Calculated properties

Calculations on AuBaGe₂Sn (space group I4mm) with WC yield a cell volume V (Z = 2) of 243.0 Å³.